* Zn4In5RhV2O18 (C2/m): hybrid DFT (HSE06) highest zone-centre vibrational wavenumber from HSE06, excluding the LO shift 860 cm^-1, absolute Raman efficiency of the dominant line above 50 cm⁻¹ at the HSE06 level 413.7 10⁻⁹ per cm and steradian, HSE06 Raman efficiency summed over all non-longitudinal modes above 50 cm⁻¹ 899.5 10⁻⁹ per cm and steradian, fraction of the total integrated Raman intensity in the strongest peak (HSE06) 46 %, frequency of the highest-intensity Raman-active mode at the HSE06 level 860 cm^-1